Computed values

Crystal & Space group & Method & Bulk modulus B [GPa] \\
\hline
rhombohedral YIrH$_6$ & R-3m & HSE06 & 85 \\